Simulation summary

According to GGA-PBEsol, tetragonal Hf2TiLiO6 (I4/m) has a mean atomic volume of 9.8 Å3/atom.
At the r2SCAN + spin-orbit coupling level, holes in the valence band of orthorhombic LiCs2PO4 (Cmc21) (remark: The holes are so heavy that they may hop rather than move in bands, which the calculation assumes) shows a 600 K Seebeck coefficient when doped to 1e+18 carriers per cubic centimeter of 818 uV/K, a 600 K Seebeck coefficient when doped to 1e+19 carriers per cubic centimeter of 620 uV/K, a 600 K Seebeck coefficient when doped to 1e+20 carriers per cubic centimeter of 422 uV/K and a 600 K Seebeck coefficient when doped to 1e+21 carriers per cubic centimeter of 224 uV/K.
According to r2SCAN+rVV10, tetragonal EuCaSb (I4/mmm) has a net magnetization of 0.00 Bohr magnetons per atom.
At the r²SCAN level, CaAc2IrO6 (P21/c) shows a formation energy relative to the convex hull of 0.0 meV/atom, a cohesive energy of 6.12 eV atom⁻¹, a calculated density of 9.04 g/cm^3 and a ΔHf (incl. SOC) of -2.803 eV atom⁻¹.